Simulation summary

We ran GGA-PBE on CoPt4Ni3Si8 (space group Pm) and found that its unit-cell volume is 219.5 Å³ and its number of formula units Z is 1.
When Ga2AgCuO4 (space group No. 10) is calculated with r²SCAN, the unit-cell volume is 92.00 Å³, the number of atoms in the cell is 8 and the volume per atom is 11.50 Å³.
We ran r²SCAN on Bi3Hf4Te (space group No. 59) and found that its unit-cell volume is 431.8 Å³, its number of formula units Z is 2 and its volume per atom is 26.99 Å³.
We ran GGA-PBEsol on Ag3As11 (space group No. 8) and found that its cell volume (Z = 2) is 675.4 Å³.
When Li2GeSSe2 (space group No. 36) is calculated with PBE0-1/3, the volume of the unit cell is 539.6 Å³ and the number of atoms in the cell is 24.
When LiBS2 (lithium metathioborate) (space group No. 160) is calculated with PW91, the unit-cell volume (hexagonal axes, 12 atoms) is 184.1 Å³.
We ran r²SCAN on β-Cu2V2O7 (space group C2/c) (remark: not the ground state) and found that its volume of the conventional unit cell (44 atoms) is 584.3 Å³.
When BaSi2 (barium silicide) (space group No. 191) is calculated with PBEsol+U, the cell volume (3 atoms) is 72.49 Å³.